Cs<sub>2</sub>BaU<sub>2</sub>O<sub>7</sub> [#139] / HSE06 / maximum absolute site-projected moment within U spheres: 0.83 μB
Cs2RhCl6 [Fm-3m] / HSE06 / maximum absolute site-projected moment within Rh spheres: 0.69 μB
C<sub>28</sub>H<sub>20</sub>CuN<sub>6</sub>O<sub>8</sub>S<sub>2</sub> [#2] / HSE06 / maximum absolute site-projected moment within Cu spheres: 0.72 μB
CuNb<sub>2</sub>O<sub>6</sub> [#5] / HSE06 / maximum absolute site-projected moment within Cu spheres: 0.78 μB
Li2UCl5 [Pmmn] / HSE06 / maximum absolute site-projected moment within U spheres: 2.73 μB
NiSc2TiO6 [R3] / HSE06 / maximum absolute site-projected moment within Ni spheres: 1.71 μB
FeAlBr<sub>6</sub> [#8] / HSE06 / maximum absolute site-projected moment within Fe spheres: 3.88 μB / maximum absolute site-projected moment within Br spheres: 0.19 μB
AgMnF5 [P-1] / HSE06 / maximum absolute site-projected moment within Mn spheres: 3.24 μB / maximum absolute site-projected moment within Ag spheres: 0.38 μB